Simulation summary

DFT (r2SCAN) gives Zr3C2Sb (No. 194) a G of 85 GPa and a tensile modulus of 218 GPa.